Calculated properties

When In2Ag3Ba (Cmcm, no. 63) is calculated with r2SCAN, the field gradient Vzz (Ba) is 3.44 ×10²¹ V/m², the field gradient's asymmetry (Ba) is 0.90, the quadrupole coupling size (Ba) is 19.6 MHz, the highest NQR line (Ba) is 11.1 MHz, the field gradient Vzz (In) is 5.02 ×10²¹ V/m² and the field gradient's asymmetry (In) is 0.76. When TcRaH9 (P6_3/mmc, no. 194) is calculated with r2SCAN, the field gradient Vzz (Ra) is -6.74 ×10²¹ V/m², the field gradient's asymmetry (Ra) is 0.00, the field gradient Vzz (Tc) is 1.61 ×10²¹ V/m², the field gradient's asymmetry (Tc) is 0.00, the quadrupole coupling size (Tc) is 5.03 MHz and the highest NQR line (Tc) is 0.839 MHz. We ran r2SCAN on La2NiSn3 (Pmm2) and found that its field gradient Vzz (Ni) is -2.84 ×10²¹ V/m², its field gradient's asymmetry (Ni) is 0.18, its quadrupole coupling size (Ni) is 11.1 MHz and its highest NQR line (Ni) is 5.60 MHz. When Ba2GeSe4 (P2_1/m, no. 11) is calculated with r2SCAN+rVV10, the field gradient Vzz (Ge) is 1.72 ×10²¹ V/m², the field gradient's asymmetry (Ge) is 0.89, the quadrupole coupling size (Ge) is 8.15 MHz and the highest NQR line (Ge) is 1.27 MHz. When Al9HfSc2 (P4/mmm, no. 123) is calculated with r2SCAN, the field gradient Vzz (Sc) is 0.35 ×10²¹ V/m², the field gradient's asymmetry (Sc) is 0.00, the quadrupole coupling size (Sc) is 1.85 MHz, the highest NQR line (Sc) is 0.396 MHz, the field gradient Vzz (Hf) is -4.12 ×10²¹ V/m² and the field gradient's asymmetry (Hf) is 0.00. We ran r2SCAN on Ga2MgLa (Pnma, no. 62) and found that its field gradient Vzz (La) is -2.54 ×10²¹ V/m², its field gradient's asymmetry (La) is 0.94, its quadrupole coupling size (La) is 12.6 MHz, its highest NQR line (La) is 2.45 MHz, its field gradient Vzz (Mg) is 0.61 ×10²¹ V/m² and its field gradient's asymmetry (Mg) is 0.60. When Ti2Nb3Ge3 (Cmcm) is calculated with r2SCAN, the field gradient Vzz (Ti) is -2.65 ×10²¹ V/m², the field gradient's asymmetry (Ti) is 0.67, the quadrupole coupling size (Ti) is 15.8 MHz and the highest NQR line (Ti) is 3.23 MHz. We ran r2SCAN on Cu2YGdO2Te2 (P4mm, no. 99) and found that its field gradient Vzz (Cu) is -0.66 ×10²¹ V/m², its field gradient's asymmetry (Cu) is 0.30, its quadrupole coupling size (Cu) is 3.51 MHz, its highest NQR line (Cu) is 1.78 MHz, its field gradient Vzz (O) is 0.37 ×10²¹ V/m² and its field gradient's asymmetry (O) is 0.78.